Simulation summary

| Compound | Space group | System | Method | Remark | Result | observed |
|---|---|---|---|---|---|---|
| GaBa2SbO6 | Fm-3m | - | HSE06 hybrid DFT | - | lowest optical phonon frequency at Γ (imaginary shown as negative) 131.4 1/cm | - |
| monoclinic HfO2 | P21/c | pair made of a Hf-site vacancy and interstitial Li (V(Hf)–Li(i)) | r2SCAN meta-GGA | the atom fills the vacancy; v_Hf(-4) may not be converged | binding energy of the complex for V(Hf) (q = -4) + Li(i) (q = +1) ⇌ (V(Hf)–Li(i)) (q = -3) (> 0 is attractive) 3.89 eV | - |
| SnSi3Ge4 | P3m1 | - | r2SCAN meta-GGA | metallic, and in good metals electrons carry most of the heat; the lattice part leaves out scattering by electrons, so may be too high | lowest optical phonon frequency at Γ (imaginary shown as negative) 49.26 1/cm; directionally averaged lattice thermal conductivity κ_L at room temperature 33.11 W/(m K); κ_lat ⊥ c at room temperature 40.13 W/(m K); lattice thermal conductivity in the c direction at room temperature 19.07 W/(m K); isotopically pure lattice thermal conductivity κ_pure at room temperature, averaged over x, y and z 37.79 W/(m K) | - |
| PdF2-type NiF2 | - | ++−− spin pattern | DD-RSH-CAM | - | theoretical minimum direct band gap 8.751 eV; largest on-site spin moment 1.863 Bohr magnetons | NiF2 (P42/mnm): band gap 9.0 eV; NiF2 (tetragonal, P42/mnm): ordered moment 2 μB (for Ni, 23 K) |